[DFT-r2SCAN] Pd2CuAu2 (C2/m, #12): mean interband ε2 from 800 to 2500 nm = 36
[DFT-r2SCAN] Ag5Au6Zn (Cmmm, #65): mean interband ε2 from 800 to 2500 nm = 13